Simulation summary

formula & space group & method & remark & result \\
\hline
orthorhombic Zn3Se2Te & Imm2 & WC & - & unit cell volume 289.5 Å³; number of formula units Z 2 \\
orthorhombic Ta2MoSi6 & C222 & r2SCAN meta-GGA & - & unit cell volume 253.3 Å³; number of formula units Z 2 \\
trigonal La3TeS2 & P-3m1 & r2SCAN meta-GGA & - & unit cell volume 169.4 Å³; number of atoms in the cell 6; volume per atom 28.23 Å³ \\
triclinic Cs2KRbIn4O4 & P1 & MACE-MPA-0 (machine-learned potential) & - & unit cell volume 340.6 Å³; number of formula units Z 1 \\
orthorhombic InAl3AsP3 & Amm2 & PBEsol+SOC & - & unit cell volume (16 atoms) 354.6 Å³; volume per atom 22.16 Å³ \\
cubic Fe3Co4S & Im-3m & DFT (PBE) & - & unit cell volume 186.1 Å³; number of formula units Z 2 \\
rhombohedral Ga4NPAs2 & R3m & GFN1-xTB (tight binding) & - & unit cell volume (hexagonal axes) 499.9 Å³; number of formula units Z 3 \\
hexagonal BaPbSe2 & P63/mmc & DFT (PBEsol) & - & unit cell volume 252.3 Å³; number of atoms in the cell 8; volume per atom 31.53 Å³ \\
trigonal Ge3Se4 & P-3 & r2SCAN meta-GGA & - & unit cell volume (Z = 6) 1180 Å³; volume per atom 28.10 Å³ \\
cubic LaRuGa3 & Pm-3m & r2SCAN meta-GGA & - & unit cell volume (5 atoms) 105.9 Å³ \\
monoclinic In2Al2PAs3 & Cm & r2SCAN+D3(BJ)+SOC & - & unit cell volume (16 atoms) 391.3 Å³ \\
LaAu2CuGa2 & P-3m1 & PET-OMat-S (machine-learned potential) & - & unit cell volume (Z = 1) 119.9 Å³ \\
α-Rh2O3 & - & PET-OMATPES (a learned potential that was trained on r2SCAN), at its own relaxed structure and not DFT's & - & unit cell volume (hexagonal axes, Z = 6) 318.3 Å³ \\
orthorhombic MnFe2 & Fmmm & MEAM (force field) & - & unit cell volume (Z = 4) 142.7 Å³ \\
Mo7Au & P4/mmm & PET-OMAD-S (machine-learned potential) & - & unit cell volume (8 atoms) 124.3 Å³ \\
cubic double perovskite Sr2CoIrO6 & - & r2SCAN meta-GGA & - & unit cell volume (40 atoms) 482.0 Å³; volume per atom 12.05 Å³ \\
rhombohedral BeCd4SeTe4 & R3m & r2SCAN meta-GGA & - & unit cell volume (hexagonal axes, Z = 3) 942.0 Å³ \\
triclinic Mn4Ti7O16 & P-1 & r2SCAN+U+rVV10 & - & unit cell volume 315.1 Å³; number of atoms in the cell 27; volume per atom 11.67 Å³ \\
tetragonal MgHg2ZnSe4 & I-42m & HSE12s & - & unit cell volume (16 atoms) 429.5 Å³ \\
hexagonal B2NAs & P-6m2 & rev-vdW-DF2 & - & unit cell volume (Z = 1) 54.20 Å³ \\
tetragonal MoCu2 & P4/mmm & EAM (force field) & doubtful: it relaxed to a cell whose proportions differ from the given one's by over 8% & unit cell volume (3 atoms) 53.81 Å³ \\
tetragonal Zr2GeSiO8 & I-4 & DFT (PBE) & - & unit cell volume 252.0 Å³; number of formula units Z 2 \\
orthorhombic Sc5AsSe4 & Immm & DFT (PBEsol) & - & unit cell volume 393.4 Å³; number of atoms in the cell 20 \\
rhombohedral ZrSHCl & R3m & HSE06+D3(BJ) & - & unit cell volume (hexagonal axes) 192.0 Å³; number of formula units Z 3; volume per atom 16.00 Å³ \\
HfTaWMo & Pm & DFT (PBEsol) & - & unit cell volume 68.37 Å³; number of formula units Z 1 \\
tetragonal ZrWS8 & P422 & PET-OMat-S (machine-learned potential) & - & unit cell volume (Z = 1) 190.3 Å³; volume per atom 19.03 Å³ \\
tetragonal Pt3Cd2Zn & P4/mmm & r2SCAN meta-GGA & - & unit cell volume 96.24 Å³; number of formula units Z 1; volume per atom 16.04 Å³ \\
tetragonal LaPt3P & P4/nmm & r2SCAN meta-GGA & - & unit cell volume 184.7 Å³; number of atoms in the cell 10 \\
rhombohedral SnGe7Si2 & R3m & r2SCAN meta-GGA & - & unit cell volume (hexagonal axes, 30 atoms) 702.4 Å³ \\
hexagonal Cu2Te & P6/mmm & r2SCAN meta-GGA & - & unit cell volume 139.3 Å³; number of atoms in the cell 6 \\
monoclinic Mg2SnO4 & C2/m & TPSS & - & unit cell volume 162.1 Å³; number of formula units Z 2; volume per atom 11.58 Å³ \\
orthorhombic W3Au2Si6 & Immm & r2SCAN meta-GGA & - & unit cell volume 324.7 Å³; number of formula units Z 2; volume per atom 14.76 Å³ \\